VTaO4 (Pmn21) was studied in GGA-PBEsol (remark: another spin order may be lower), where its magnetic moment equals 1.90 μB/formula unit.